TiNb2Ge6 (C222), neutral Ge vacancy (next to 5 Ge, 4 Nb and 1 Ti), 36-atom cell / DFT-PBEsol / DOS within ~0.4 eV of E_F: 0.398 states/eV per atom
V4Cr3Ru (Pmmm), neutral O interstitial, 32-atom cell / rMS-RPBEl / DOS within ~0.4 eV of E_F: 0.649 states/eV per atom
AsB5N2Sb2 (No. 8) / DFT-PBEsol / DOS within ~0.4 eV of E_F: 0.086 states/eV per atom / maximum zone-centre phonon frequency ω_max of the modelled cell: 905.1 cm^-1
CaCrLa2O6 (No. 148), vanadium at the chromium position, sublattice concentration 1/4 / DFT-PBEsol / DOS within ~0.4 eV of E_F: 0.327 states/eV per atom / electron spin polarization in an energy window around E_F: 88.97 % / net μ_spin per cell: 7 Bohr magnetons / largest local magnetic moment (spin contribution): 1.904 Bohr magnetons
Ag2CaHfSb4 (No. 99), neutral missing antimony atom (next to 2 Ca, 2 Hf and 6 Sb), calculated in a cell of 32 atoms / DFT-PBEsol / DOS within ~0.4 eV of E_F: 0.366 states/eV per atom
W2Mo3AlN6 (P3m1), neutral W vacancy (site 1 of 2), 48-atom cell / BLYP / DOS within ~0.4 eV of E_F: 0.492 states/eV per atom
ZrNi2Si2 (I4/mmm) / HSEsol / DOS within ~0.4 eV of E_F: 0.387 states/eV per atom
Pt2NiPdTe8 (P-1) / SG4 / DOS within ~0.4 eV of E_F: 0.466 states/eV per atom
Al2AuTi (No. 123) / DFT-HSE06 / DOS within ~0.4 eV of E_F: 0.361 states/eV per atom
CCr2PtW (No. 123), (001) plane strained biaxially by -0.5% / rMGGAC / DOS within ~0.4 eV of E_F: 0.613 states/eV per atom / largest local magnetic moment (spin contribution): 2.258 Bohr magnetons
AsIn3Sb2 (No. 164), [0001] axis strained uniaxially by -1.6% / DFT-r2SCAN / DOS within ~0.4 eV of E_F: 0.503 states/eV per atom / energy difference ΔE with respect to the unstrained lattice: 1.143 meV per atom / axial stress under uniaxial loading (tensile positive): -0.829 GPa
Pt3RhCu2Al6 (I4mm), +2% biaxial strain in the (001) plane, other dimensions held / r2SCAN+D3(BJ) / DOS within ~0.4 eV of E_F: 0.331 states/eV per atom / energy difference ΔE with respect to the unstrained lattice: 12.23 meV per atom / mean in-plane stress (negative in compression): 7.021 GPa
Al9Cu4Ni2 (No. 164) / DFT-r2SCAN / DOS within ~0.4 eV of E_F: 0.218 states/eV per atom
AsGa2In4N5 (No. 1), neutral antisite gallium on the indium sublattice (site 1 of 4), calculated in a cell of 24 atoms / rev-vdW-DF2 / DOS within ~0.4 eV of E_F: 0.081 states/eV per atom
Sc8N5 (R-3m), neutral Sc vacancy (site 3 of 4), 52-atom cell / DFT-r2SCAN / DOS within ~0.4 eV of E_F: 0.417 states/eV per atom
AgCu3 (No. 123), neutral missing silver atom, calculated in a cell of 32 atoms / optB86b-vdW / DOS within ~0.4 eV of E_F: 0.296 states/eV per atom
SnGe4Si (P1) / rev-vdW-DF2 / DOS within ~0.4 eV of E_F: 0.056 states/eV per atom
Sn4Zn4Te3Se5 (Cmm2), Cmm2 order with 42% unlike pairs / BEEF-vdW / DOS within ~0.4 eV of E_F: 0.131 states/eV per atom
AgCu3Ti2 (No. 187) / HISS / DOS within ~0.4 eV of E_F: 0.534 states/eV per atom / maximum zone-centre phonon frequency ω_max of the modelled cell: 249.7 cm^-1 / energy relative to the composition-weighted average of TiCu2 and TiAg2 in their P6/mmm forms: 30.42 meV per atom
CrV7 (No. 139) / HSE12 / DOS within ~0.4 eV of E_F: 1.029 states/eV per atom
AgPdSc (No. 42) / HSEsol / DOS within ~0.4 eV of E_F: 0.447 states/eV per atom
InMg2Rh3 (No. 123) / DFT-r2SCAN / DOS within ~0.4 eV of E_F: 0.441 states/eV per atom
Co2ZnZr (No. 123), neutral antisite zirconium on the zinc sublattice, calculated in a cell of 32 atoms / DFT-r2SCAN / DOS within ~0.4 eV of E_F: 0.363 states/eV per atom
CrMo2N4Ru (No. 164), carbon at the nitrogen position (next to 3 Mo and 3 Ru), sublattice concentration 1/16 / DFT-HSE06 / DOS within ~0.4 eV of E_F: 0.258 states/eV per atom / electron spin polarization in an energy window around E_F: 3.34 % / net μ_spin per cell: 19.28 Bohr magnetons / largest local magnetic moment (spin contribution): 3.011 Bohr magnetons